{"compound": "tetragonal SiS₂", "system": "S_Si, in the growth that favours it most", "method": "r2SCAN with HSE06 band edges", "E_f(q = +2, EF = E_VBM) [eV]": 0.75, "E_f(q = +1, EF = E_VBM) [eV]": 1.29, "E_f(q = 0, EF = E_VBM) [eV]": 2.53, "E_f(q = -1, EF = E_VBM) [eV]": 4.85, "E_f(q = -2, EF = E_VBM) [eV]": 7.75, "E_f(q = -3, EF = E_VBM) [eV]": 12.07}
{"compound": "Pt₂BaS₃", "space_group": "P4₁2₁2, #92", "system": "V_Ba, in the growth that favours it most", "method": "r2SCAN with HSE06 band edges", "remark": "further charges may be stable", "E_f(q = -2, EF = E_VBM) [eV]": 2.69}
{"compound": "ordered Mg₀.₂₅Cd₀.₇₅Te", "space_group": "I4̄2m, #121", "system": "Al_Mg, in the growth that favours it most", "method": "r2SCAN+rVV10 with HSE06 band edges", "E_f(q = +1, EF = E_VBM) [eV]": -1.10, "E_f(q = 0, EF = E_VBM) [eV]": 0.89, "E_f(q = -1, EF = E_VBM) [eV]": 3.52}
{"compound": "Ag3Cu3P2S8", "space_group": "P1", "system": "Mg on Cu's site, site 1a at 0.49 0.84 0.25, in the growth that favours it most", "method": "r2SCAN with HSE06 band edges", "remark": "further charges may be stable", "E_f(q = +1, EF = E_VBM) [eV]": -0.06, "E_f(q = 0, EF = E_VBM) [eV]": 2.02, "E_f(q = -1, EF = E_VBM) [eV]": 4.02}
{"compound": "Hf₃GeO₈", "space_group": "I4̄2m, #121", "system": "V_Hf, site 2a at 0 0 0, in the growth that favours it most", "method": "r2SCAN with HSE06 band edges", "remark": "further charges may be stable", "E_f(q = +2, EF = E_VBM) [eV]": 5.38, "E_f(q = 0, EF = E_VBM) [eV]": 8.45, "E_f(q = -1, EF = E_VBM) [eV]": 10.28, "E_f(q = -2, EF = E_VBM) [eV]": 11.47, "E_f(q = -3, EF = E_VBM) [eV]": 12.47, "E_f(q = -4, EF = E_VBM) [eV]": 14.01}
{"compound": "BeAg₂GeSe₄", "space_group": "I4̄, #82", "system": "V_Ge, in the growth that favours it most", "method": "r2SCAN with HSE06 band edges", "remark": "further charges may be stable", "E_f(q = -4, EF = E_VBM) [eV]": 7.84}
{"compound": "HfCu₂Te₃", "space_group": "C2/m, #12", "system": "V_Cu, site 4i at 0.29 0 0.58, in the growth that favours it most", "method": "r2SCAN with HSE06 band edges", "E_f(q = 0, EF = E_VBM) [eV]": 0.15, "E_f(q = -1, EF = E_VBM) [eV]": 0.17}
{"compound": "wurtz-stannite SnCdCu₂S₄", "system": "Sb_Sn, in the growth that favours it most", "method": "r2SCAN with HSE06 band edges", "E_f(q = +1, EF = E_VBM) [eV]": 0.31, "E_f(q = 0, EF = E_VBM) [eV]": 0.99, "E_f(q = -1, EF = E_VBM) [eV]": 1.74}
{"compound": "black P", "space_group": "Cmce, #64", "system": "Ge_P, in the growth that favours it most", "method": "r2SCAN+rVV10 with HSE06 band edges", "E_f(q = 0, EF = E_VBM) [eV]": 0.64, "E_f(q = -1, EF = E_VBM) [eV]": 0.66}
{"compound": "SnZrF₆", "space_group": "P2/c, #13", "system": "V_F, site 4g at 0.11 0.2 0.03, in the growth that favours it most", "method": "r2SCAN+rVV10 with HSE06 band edges", "remark": "further charges may be stable", "E_f(q = +1, EF = E_VBM) [eV]": -1.74, "E_f(q = 0, EF = E_VBM) [eV]": 1.75, "E_f(q = -1, EF = E_VBM) [eV]": 6.01}
{"compound": "ordered Mg₀.₅Zn₀.₅Te", "space_group": "I4̄2d, #122", "system": "V_Zn, in the growth that favours it most", "method": "r2SCAN+rVV10 with HSE06 band edges", "remark": "further charges may be stable", "E_f(q = -1, EF = E_VBM) [eV]": 2.50, "E_f(q = -2, EF = E_VBM) [eV]": 3.64}
{"compound": "zinc-blende ZnS", "system": "V_Zn, in the growth that favours it most", "method": "r2SCAN with HSE06 band edges", "remark": "further charges may be stable", "E_f(q = +4, EF = E_VBM) [eV]": 2.04, "E_f(q = +3, EF = E_VBM) [eV]": 1.76, "E_f(q = +2, EF = E_VBM) [eV]": 1.73, "E_f(q = 0, EF = E_VBM) [eV]": 2.83, "E_f(q = -1, EF = E_VBM) [eV]": 3.30, "E_f(q = -2, EF = E_VBM) [eV]": 4.55}
{"compound": "triclinic WO3", "space_group": "P-1", "system": "F on O's site, site 2i at 0.28 0.26 0.73, in the growth that favours it most", "method": "r2SCAN with HSE06 band edges", "remark": "further charges may be stable", "E_f(q = +1, EF = E_VBM) [eV]": -2.87}
{"compound": "SrSi₇P₁₀", "space_group": "P1, #1", "system": "Co_Sr, in the growth that favours it most", "method": "r2SCAN with HSE06 band edges", "E_f(q = +3, EF = E_VBM) [eV]": 3.43, "E_f(q = +2, EF = E_VBM) [eV]": 2.79, "E_f(q = +1, EF = E_VBM) [eV]": 2.88, "E_f(q = 0, EF = E_VBM) [eV]": 3.20, "E_f(q = -1, EF = E_VBM) [eV]": 4.11}
{"compound": "Sr₃Te₂S", "space_group": "I4/mmm, #139", "system": "Hᵢ, in the growth that favours it most", "method": "r2SCAN+rVV10 with HSE06 band edges", "E_f(q = +1, EF = E_VBM) [eV]": 0.39, "E_f(q = -1, EF = E_VBM) [eV]": 3.11}
{"compound": "Ga₂Na₂GeO₆", "space_group": "C2/m, #12", "system": "V_Na, in the growth that favours it most", "method": "r2SCAN with HSE06 band edges", "remark": "further charges may be stable", "E_f(q = +1, EF = E_VBM) [eV]": 2.28, "E_f(q = 0, EF = E_VBM) [eV]": 1.85, "E_f(q = -1, EF = E_VBM) [eV]": 3.12}
{"compound": "Nb₃Sc₁₁O₂₄", "space_group": "P1, #1", "system": "Er_Sc, site 1a at 0.04 0.39 0.57, in the growth that favours it most", "method": "r2SCAN with HSE06 band edges", "remark": "further charges may be stable", "E_f(q = 0, EF = E_VBM) [eV]": 0.56}
{"compound": "Ga₂Pr₄O₉", "space_group": "P2₁/c, #14", "system": "Zr_Pr, site 4e at 0.47 0.59 0.19, in the growth that favours it most", "method": "r2SCAN with HSE06 band edges", "E_f(q = +1, EF = E_VBM) [eV]": -2.55}
{"compound": "Li₈N₂Se", "space_group": "I4₁md, #109", "system": "Liᵢ, in the growth that favours it most", "method": "r2SCAN with HSE06 band edges", "E_f(q = +1, EF = E_VBM) [eV]": -0.98, "E_f(q = 0, EF = E_VBM) [eV]": 2.00}
{"compound": "MgTeO4", "space_group": "P2/c", "system": "F on O's site, site 4g at 0.24 0.12 0.59, in equilibrium with the phases into which the crystal would decompose", "method": "r2SCAN with HSE06 band edges", "E_f(q = +1, EF = E_VBM) [eV]": -1.43, "E_f(q = -1, EF = E_VBM) [eV]": 4.24}
{"compound": "AgCd2InSe4", "space_group": "I-42m", "system": "Se vacancy, in the growth that favours it most", "method": "r2SCAN+rVV10 with HSE06 band edges", "remark": "further charges may be stable", "E_f(q = +2, EF = E_VBM) [eV]": 1.11, "E_f(q = 0, EF = E_VBM) [eV]": 2.06}
{"compound": "AlCdCuTe₃", "space_group": "Cm, #8", "system": "V_Al, in the growth that favours it most", "method": "r2SCAN+rVV10 with HSE06 band edges", "E_f(q = -2, EF = E_VBM) [eV]": 2.21, "E_f(q = -3, EF = E_VBM) [eV]": 3.23}
{"compound": "alpha-PbO2-type TiO₂", "system": "Liᵢ, in the growth that favours it most", "method": "r2SCAN with HSE06 band edges", "remark": "further charges may be stable", "E_f(q = +1, EF = E_VBM) [eV]": -2.88}
{"compound": "WO(P2O7)", "space_group": "C2/m", "system": "Cl on O's site, site 4i at 0.01 0 0.76, in the growth that favours it most", "method": "r2SCAN+rVV10 with HSE06 band edges", "remark": "further charges may be stable", "E_f(q = +1, EF = E_VBM) [eV]": -2.37}